First-principles data

We ran r²SCAN on Ag2HgSnS3Se [Cm] and found that its unit cell volume is 408.0 Å³ and its number of formula units Z is 2.
We ran r²SCAN on La2Pt4AlSi3 [P-4m2] and found that its unit cell volume (Z = 1) is 185.4 Å³.
When InAl3As4 [P-43m] is calculated with r2SCAN+D3(BJ), the unit cell volume is 190.3 Å³, the number of formula units Z is 1 and the volume per atom is 23.79 Å³.
When Hf2Co [Fd-3m] is calculated with LDA, the unit cell volume (Z = 32) is 1619 Å³ and the volume per atom is 16.86 Å³.
When K3NiO2 [P4_2/mnm] is calculated with PET-OMat-S (machine-learned potential), the unit cell volume is 264.0 Å³ and the number of formula units Z is 2.
When HfWO5 [Pmn2_1] is calculated with WC, the unit cell volume is 198.5 Å³ and the number of atoms in the cell is 14.
We ran MACE-MPA-0 (machine-learned potential) on Ag2In [P63/mmc] and found that its unit cell volume (6 atoms) is 118.7 Å³.
We ran r2SCAN+SOC on Sc3Cu2Cd [P4/mmm] and found that its unit cell volume (6 atoms) is 111.3 Å³.